Calculated properties

DFT (PBEsol) run on LiSc₂BiO₆ (R3), biaxially strained by -2.25% in the (0001) plane, cell otherwise fixed finished: ⟨σ∥⟩ (tension positive) = -7.766 GPa
r2SCAN meta-GGA run on CuAgGeS2Te (Cm), +3% biaxial strain in the (010) plane, other dimensions held finished: ⟨σ∥⟩ (tension positive) = 3.678 GPa